Simulation summary

* MnTaSe3 [P21/m, no. 11]: HSEsol magnetic moment 0.03 μB per formula unit
* CsGaSe2-mC64 [C2/c, no. 15]: HSE06 total magnetic moment 0.00 μB per formula unit
* chalcopyrite CuGaSe2 [I-42d, no. 122]: PBE net magnetic moment 0.00 μB/formula unit
* LaSeS [Immm, no. 71]: r²SCAN magnetic moment per formula unit 0.00 μB
* Li2CrCl4 [C2/m, no. 12]: r²SCAN+U total spin moment per formula unit 0.00 μB
* HgZnTe2 [P-4m2, no. 115]: r²SCAN+rVV10 net moment 0.00 μB/formula unit
* Zn8Ge8Te7SeO48 [P312, no. 149]: r²SCANh net magnetic moment 0.00 μB/formula unit
* MnGaO3 [Pmma]: HSE06 total magnetic moment 0.00 μB per formula unit
* K3LiMgP14 [P1, no. 1]: LAK magnetic moment 0.00 μB/formula unit
* YIn [Cmcm, no. 63]: r²SCAN (remark: the magnetic order is undecided) net magnetic moment 0.2 μB per formula unit
* Mn2Ta2O7 [Fd-3m, no. 227]: PBEsol+U (remark: not the ground state) magnetic moment 10.00 μB per formula unit
* UZr2O6 [P42/nmc, no. 137]: r²SCAN (remark: the magnetic order is undecided) total magnetic moment 0.00 μB per formula unit